Calculated properties

With DFT (LDA), we obtain for IrSrGe2 (space group R-3m) (+2.25% biaxial strain in the (0001) plane) a volume per atom of 20.7 Å3/atom. With hybrid DFT (HSE06), we obtain for a sheet of In2ZrSe3 (space group P21/m) (1 layer) a calculated band gap of 0.60 eV. With PBEsol+DMFT, we obtain for CrMnTaS6 (space group Cm) a maximum PM-phase persistent d-shell moment of 3.013 μB and a maximum equal-time d-shell moment of 3.263 μB. With DFT (r2SCAN), we obtain for Fe7Mo6 μ phase a ρ of 9.29 g/cm3. With PBEsol+U, we obtain for RuLiF6 (space group P312) a magnetization M of 0.38 Bohr magnetons per atom. Calculations on Sn2Se3 (space group Pnma) with r²SCAN+rVV10 yield a K0 of 28 GPa. With DFT (r2SCAN), we obtain for Sn2RhCoLa (space group P4/nmm) a K0 of 97 GPa. With DFT (r2SCAN), we obtain for Ta4AlSe8 (space group F-43m) a ρ of 8.08 g/cm3.